{"compound": "CaAu5In2", "space_group": "Immm", "method": "r²SCAN", "convex hull distance ΔE_hull [meV atom⁻¹]": 58, "atomization energy per atom [eV/atom]": 3.40, "electronic DOS g(EF) [per eV per atom]": 0.31, "Sommerfeld parameter γ from the bare DOS at EF [mJ/(mol K²)]": 5.92, "ρ_calc [g cm⁻³]": 11.97, "formation energy per atom including spin-orbit coupling [eV/atom]": -0.402}
{"compound": "NiMn3Am4O12", "space_group": "P-1", "method": "r2SCAN+U", "convex hull distance ΔE_hull [meV atom⁻¹]": 34, "electronic DOS g(EF) [per eV per atom]": 0.02, "Sommerfeld parameter γ from the bare DOS at EF [mJ/(mol K²)]": 1.2, "ρ_calc [g cm⁻³]": 9.97, "formation energy per atom including spin-orbit coupling [eV/atom]": -2.643}
{"compound": "BaPdZn2", "space_group": "R3m", "method": "r²SCAN", "convex hull distance ΔE_hull [meV atom⁻¹]": 6, "atomization energy per atom [eV/atom]": 2.73, "electronic DOS g(EF) [per eV per atom]": 0.59, "Sommerfeld parameter γ from the bare DOS at EF [mJ/(mol K²)]": 5.56, "ρ_calc [g cm⁻³]": 6.39}
{"compound": "YRuRhSi2 (yttrium ruthenium rhodium silicide)", "space_group": "I-4m2", "method": "r²SCAN", "convex hull distance ΔE_hull [meV atom⁻¹]": 0.0, "atomization energy per atom [eV/atom]": 6.15, "electronic DOS g(EF) [per eV per atom]": 0.32, "Sommerfeld parameter γ from the bare DOS at EF [mJ/(mol K²)]": 3.75, "ρ_calc [g cm⁻³]": 7.07}